Formula, Symmetry, System, Functional, Result
MnNi6Ga, P4/mmm, -, DFT (r2SCAN), formation energy per atom -0.2 eV per atom
Ba3Nb2O2(PO4)4, P-1, "F on O's site, site 2i at 0.23 0.57 0.6", r²SCAN with HSE06 band edges, unpaired electron count at charge +1 0.00; unpaired electron count at charge 0 1
Mg3Zn15Ge2F40, P1, -, DFT (r2SCAN), dimensionless Fröhlich parameter α (electrons) 5.42; large-polaron binding energy E_p (electrons) 287.7 meV; large-polaron mass m_pol (electrons) 5.414 m₀; Fröhlich α_h 23.26; ε_∞ (polaron model input) 2.49; static dielectric constant used in the polaron calculation 11.0
KYMnSe3, Cmcm, -, r²SCAN+rVV10, DOS effective mass m_d* of the conduction band 4.9 m₀; N_c at 300 K 2.7e+20 cm^-3; energy difference from the first conduction band to the next with the same spin 0.01 eV; effective mass of holes 2.2 m₀; hole DOS effective mass 4.6 m₀; effective density of states in the valence band at 300 K 2.5e+20 cm^-3
SrUS2F, P4/nmm, -, hybrid DFT (HSE06), theoretical E_g 0.0 eV
Zr2Pt3Al5, Cmc21, -, DFT (r2SCAN), second-order elastic constant C44 45.8 GPa; second-order elastic constant C55 74.0 GPa; second-order elastic constant C66 74.4 GPa
InGaAlSb3, P2, "Ti-for-In substitution, 1 in 4", DFT (PBEsol), substitution energy 1.0 eV
Ag2SnGeTe4, Fmm2, -, hybrid DFT (HSE06), theoretical min. direct gap 0.61 eV; theoretical E_gap with SO coupling 0.25 eV; theoretical min. direct gap (incl. SOC) 0.51 eV
B2 ScRh, -, -, DFT (r2SCAN), magnetization M 0.0 μB per atom
InAlO3, C2/m, -, hybrid DFT (HSE06), theoretical E_g 4.3 eV
KN5, Pnma, -, DFT (r2SCAN), DOS effective mass m_d* of the conduction band 16 m₀; N_c at 300 K 1.5e+21 cm^-3; energy of the next conduction band above the lowest one 0.00 eV; effective mass of holes 6.1 m₀; hole DOS effective mass 7.9 m₀; effective density of states in the valence band at 300 K 5.6e+20 cm^-3
MgTiZn4, Pmmm, -, DFT (r2SCAN), second-order elastic constant C44 56.2 GPa; second-order elastic constant C55 46.0 GPa; second-order elastic constant C66 47.5 GPa